formula, symmetry, method, N(E_F) [per eV per atom]
Fe2Co3Ga, P-3m1, r2SCAN meta-GGA, 0.19
orthorhombic AlCu3Y2, #69, r2SCAN meta-GGA, 0.68
tetragonal Ga2Ru4FeMn, #123, r2SCAN meta-GGA, 0.54
hexagonal In6IrGe2, #189, r2SCAN meta-GGA, 0.29
monoclinic W2Zr4C3P3, #15, r2SCAN meta-GGA, 0.27
monoclinic Y6Ge2SiTe3, #12, r2SCAN+rVV10, 0.11
Sr2RhAs, P21/m, r2SCAN+rVV10, 0.10
Fe3V(PO4)6, R3, r2SCAN+U, 0.27
orthorhombic Ga3Pd2Ba, #63, r2SCAN meta-GGA, 0.43
tetragonal AuAg4Ca5, #123, r2SCAN meta-GGA, 0.76
monoclinic ULi2Se3, #12, r2SCAN meta-GGA, 0.17
tetragonal GaMnAg2S4, #82, r2SCAN meta-GGA, 0.43